Computed values

compound, symmetry, case, functional, remark, result
C7H7MgNO6, C2/c, electrons, r²SCAN + SOC, -, Seebeck coefficient at 900 K (doping 1e+18 per cm³) -791 μV/K; Seebeck coefficient at 900 K (doping 1e+19 per cm³) -592 μV/K; Seebeck coefficient at 900 K (doping 1e+20 per cm³) -394 μV/K; Seebeck coefficient at 900 K (doping 1e+21 per cm³) -195 μV/K
rhombohedral barium cerate, -, -, r²SCANh, without LO-TO splitting, highest zone-center phonon frequency 701 cm⁻¹
ZnSnSbAs, "I-42d, #122", statistically disordered mixed crystal, r²SCAN+rVV10, -, formation energy -0.1 eV per atom
tetragonal intermetallic AgGa2Sn2, "P4/mbm, #127", -, r2SCAN, -, plasma frequency 7.21 eV; rms Fermi velocity 10.4 ×10⁵ m/s; resistivity times mean free path 10.6 ×10⁻¹⁶ Ω m²; lowest plasma frequency 6.63 eV; highest plasma frequency 8.25 eV; resistivity times mean free path along best axis 8.54 ×10⁻¹⁶ Ω m²